First-principles data

At the r2SCAN+rVV10 level, F2 H1 K1 Zn1 (P4/mmm, No. 123) shows a magnetic moment of 0.00 μB/formula unit. At the DFT (r2SCAN) level, Au1 Cl6 Li2 Lu1 (P-1, No. 2) shows a total magnetic moment of 0.00 μB/formula unit. At the DFT (r2SCAN) level, YBi3(AsO4)4 (P-4m2) shows a net moment of 0.00 μB per formula unit. According to vdW-DF3-opt2, CaSb2Te4 (R-3m) has a total magnetic moment per formula unit of 0.00 μB. At the DFT (LDA) level, Fe3Pt2Ni3 (P4mm) (remark: doubtful; another spin order may be lower) shows a total magnetic moment of 10.61 μB per formula unit. According to r2SCAN+U, Tl2MnVF6 (Fm-3m) has a magnetic moment of 2.0 μB per formula unit. According to r2SCANh, As1 La1 (F-43m, No. 216) has a net moment of 0.00 μB/formula unit. According to DFT (r2SCAN), Cs1 Pt2 Sn1 (Pmmn, No. 59) has a total spin moment per formula unit of 0.00 μB. At the DFT (PBEsol) level, B1 S3 Tm4 (R-3m, No. 166) (remark: 4f moments left out; the magnetic order is undecided) shows a net moment of 0.42 μB/formula unit. According to hybrid DFT (HSE06), LiBa4CuO4(CO3)2 (I-42m) has a net magnetic moment of 0.00 μB/formula unit. According to optB86b-vdW, BiCuSBr2 (Cmcm) has a total spin moment of 0.00 μB per formula unit. At the DFT (r2SCAN) level, BeGaSiN3 (C222) shows a net magnetic moment of 0.00 μB/formula unit. At the hybrid DFT (HSE06) level, CuTa2O6 (P21/c) shows a magnetic moment of 0.00 μB per formula unit. According to rMS-RPBEl, Mn1 O3 Pb2 (P-3m1, No. 164) (remark: another spin order may be lower) has a total spin moment per formula unit of 4.01 μB. According to SCAN, Ge3 V5 (I4/mcm, No. 140) (remark: in its own antiferromagnetic order) has a magnetic moment per formula unit of 0.00 μB. At the DFT (PBEsol) level, La1 Mg2 N4 Ta1 (P3121, No. 152) shows a total spin moment of 0.00 μB per formula unit. According to DFT (r2SCAN), C2 Cu1 Ni2 (P-3m1, No. 164) (remark: the magnetic order is undecided) has a total magnetic moment of 1.39 μB/formula unit. According to r2SCAN+rVV10, Cl2 Cu1 (Pnnm, No. 58) (remark: the magnetic order is undecided) has a total magnetic moment per formula unit of 0.00 μB. According to DFT (PBEsol), Cu3 Fe2 Ge6 Mn1 (C2/m, No. 12) (remark: another spin order may be lower) has a magnetic moment of 2.97 μB per formula unit. At the DFT (r2SCAN) level, La2 Sn3 Tl5 (Cmmm, No. 65) shows a total spin moment of 0.00 μB per formula unit. At the DFT (r2SCAN) level, Ge5 La8 Te1 (I-4, No. 82) shows a net magnetic moment per formula unit of 0.00 μB. At the DFT (r2SCAN) level, Na1 Si2 W1 (C2/m, No. 12) shows a magnetic moment of 0.00 μB per formula unit. According to DFT (r2SCAN), In2 Mg1 S4 (P3m1, No. 156) has a net moment per formula unit of 0.00 μB. At the SCAN level, Cr1 Ni1 (P4/mmm, No. 123) shows a magnetic moment of 0.15 μB/formula unit.